Calculated properties

compound; space group; case; method; remark; result
Sr2GaSbAs; P21/m; -; r2SCAN+rVV10; -; "CIELAB lightness L* 62; redness (a*) -2; CIELAB b* (+ yellow, − blue) -6; C*ab 7"
C13H10NO2P; C2, monoclinic; -; r2SCAN+rVV10; -; "C11 16.9 GPa; C12 10.7 GPa; C13 4.8 GPa; C22 25.1 GPa; C23 8.3 GPa; C33 22.6 GPa"
C7H9ClO3; P21; -; r2SCAN+rVV10; -; conduction-band effective mass 12.00 m0
Br4CuNa2; C2/m, monoclinic; -; HSE06; -; largest magnitude of the magnetisation integrated over one Cu-centred atomic sphere 0.58 μB
CaIn2Mg; Fm-3m, cubic; -; PBEsol; -; lowest ω_opt(Γ) (< 0 if imaginary) 82.37 cm^-1
Co3Mn2Th; P6/mmm, hexagonal; -; phonons alone in PBEsol, with the spins held in order, at 300 K; relaxed again to a volume 9% smaller than its try's; "electronic mean free path ℓ (300 K, phonon scattering only) 4.0 nm; phonon contribution to the electrical resistivity at room temperature 35.19 μΩ·cm"
CaV2O6; C2/m; -; r2SCAN; -; "Frohlich coupling strength for holes 5.39; hole-polaron binding energy Eb 405 meV; mean LO phonon frequency ωLO 70 meV"
BaCa2Cs2Se4; C2/m, monoclinic; -; r2SCAN+D3(BJ); doubtful; directionally averaged hole effective mass (harmonic mean) 1.442 m0
ScTiGe4; Amm2; -; r2SCAN; -; "C_abs/V of a small sphere in water (400–700 nm) 11 μm²/μm³; C_abs/V of a small sphere in water (700–1350 nm) 4.0 μm²/μm³"
HfCrIr2; P4/mmm; -; r2SCAN; -; "intensity reflection coefficient at 450 nm 50 %; intensity reflection coefficient at 550 nm 52 %; intensity reflection coefficient at 633 nm 55 %; intensity reflection coefficient at 650 nm 55 %"
Ca7LuPd8; Pm-3m, cubic; -; r2SCAN; -; formation energy per atom -0.71 eV/atom
AlAu2GaZr2; P-6m2, hexagonal; -; PBEsol+SOC; -; density of states within about 0.2 eV of the Fermi energy 0.797 states/eV per atom
AuLa2Pt3Sn4; P-4m2, tetragonal; -; r2SCAN; -; "wavelength of the reflectance dip 430 nm; minimum reflectance of the dip 39 %"
Cu3GeBr2F6; C2/m; -; r2SCAN; -; "saturation magnetization 0.064 T; spin polarization P at the Fermi energy -100 %"
AgInHfS4; Imma; holes; HSE06 with spin–orbit coupling; -; "thermopower at 600 K for a doping level of 1e+18 cm⁻³ 708 uV/K; thermopower at 600 K for a doping level of 1e+19 cm⁻³ 511 uV/K; thermopower at 600 K for a doping level of 1e+20 cm⁻³ 320 uV/K; thermopower at 600 K for a doping level of 1e+21 cm⁻³ 149 uV/K"
BO6RuSr2; Fm-3m, cubic; -; HSE12s; not the ground state; V/N 10.1 A^3/atom